Computed values

r2SCAN run on Ag5AlSc6 (space group Cmmm) finished: resistivity times mean free path along worst axis = 18.3 ×10⁻¹⁶ Ω m²
r2SCAN run on Ag2BaGa2 (space group I4/mmm) finished: resistivity times mean free path along worst axis = 20.8 ×10⁻¹⁶ Ω m²
r2SCAN run on In3Mg2Rh3 (space group Immm) finished: resistivity times mean free path along worst axis = 31.7 ×10⁻¹⁶ Ω m²
r2SCAN run on IrSr2Zn2 (space group C2/m) finished: resistivity times mean free path along worst axis = 43.1 ×10⁻¹⁶ Ω m²
r2SCAN run on CSe3Y4 (space group I4/mmm) finished: resistivity times mean free path along worst axis = 25.4 ×10⁻¹⁶ Ω m²
r2SCAN run on ordered La2AgIn0.5Al0.5 (space group R-3m) finished: resistivity times mean free path along worst axis = 32.7 ×10⁻¹⁶ Ω m², spin polarisation of current = -23 %
r2SCAN run on Al3Au5Y2 (space group Cmc21) finished: resistivity times mean free path along worst axis = 47.2 ×10⁻¹⁶ Ω m²
r2SCAN run on Cu2Y3Zn4 (space group C2/m) finished: resistivity times mean free path along worst axis = 12.8 ×10⁻¹⁶ Ω m²